Computed values

YbPdPb (space group P-62m) | DFT (r2SCAN) | bulk modulus: 75 GPa
Cu3AsSe4 (space group P-43m) | MACE-MPA-0 (machine-learned potential) | bulk modulus: 53 GPa